Calculated properties

| Formula | Symmetry | Theory | Remark | Result |
|---|---|---|---|---|
| alpha-PbCl2-type manganous fluoride | - | MACE-MPA-0 (machine-learned potential) | not the ground state | cell volume V 142.9 Å³; number of formula units Z 4; volume per atom 11.91 Å³ |
| intermetallic Y₂MgCo₂ | Cmmm | r2SCAN | - | volume of the conventional unit cell 217.3 Å³; number of formula units Z 2 |
| intermetallic Ag₂In | Pmm2 | PBE+D3 | - | volume of the unit cell 232.6 Å³; number of atoms in the cell 12 |
| strontium lanthanum bismuth sulfide (SrLaBiS) | R3m | r2SCAN | - | volume of the conventional unit cell (hexagonal axes, 12 atoms) 391.5 Å³; volume per atom 32.63 Å³ |
| hafnium titanium zirconium nitride (HfTiZr₄N₂) | C2/m | r2SCAN | - | unit-cell volume 280.1 Å³; number of formula units Z 2 |
| Ce1 K2 O8 P2 | I4₁/amd | HSEsol | - | conventional cell volume (52 atoms) 809.6 Å³; volume per atom 15.57 Å³ |
| indium gallium nitride (In₃GaN₄) | R3̄m | GFN1-xTB (tight binding) | - | unit cell volume (hexagonal axes, 24 atoms) 322.5 Å³ |
| Pb4CdHgS4Se2 | P1 | r2SCAN | - | conventional cell volume 327.0 Å³; number of formula units Z 1 |
| cobalt fluoride (Co₂F₇) | C222₁ | r2SCAN+U | - | conventional cell volume (Z = 4) 423.0 Å³ |
| intermetallic MnFeCo₂Ni₄ | Pmm2 | PBEsol | - | unit cell volume 85.35 Å³; number of formula units Z 1; volume per atom 10.67 Å³ |
| intermetallic Ti₂Be₂Ga | Cmmm | r2SCAN | - | volume of the unit cell (10 atoms) 128.5 Å³ |
| intermetallic ScPd₅Sn | P4/mmm | r2SCAN | - | cell volume 119.8 Å³; number of formula units Z 1 |